Calculated properties

compound	space group	method	total magnetic moment [μB per formula unit]
Hf2ZnSnSb2	P-4m2	r2SCAN meta-GGA	0.00